First-principles data

## Mo3C2 in P-3m1, No. 164
r2SCAN meta-GGA results
magnetic moment: 0.00 μB per formula unit

## VFe3N in Pm-3m, No. 221
optB88-vdW results
remark: doubtful; another spin order may be lower
magnetic moment: 1.62 μB per formula unit

## PdFe in Pm-3m, No. 221
r2SCAN meta-GGA results
remark: not the ground state
net magnetic moment: 3.54 μB per formula unit

## Ca3MgSnTe5 in R3m, No. 160
r2SCAN+rVV10 results
magnetic moment: 0.00 μB/formula unit

## Cs2AlCl5 in C2/m, No. 12
r2SCAN+rVV10 results
net moment: 0.00 μB per formula unit

## KTiO(BO3) in P3, No. 143
DFT (PBE) results
net moment: 0.00 μB/formula unit

## Lu2Fe3O7 in P63/mmc, No. 194
r2SCAN meta-GGA results
total spin moment: 0.00 μB/formula unit

## pyrolusite (MnO2)
DFT-LDA results
remark: not the ground state
net moment: 2.70 μB per formula unit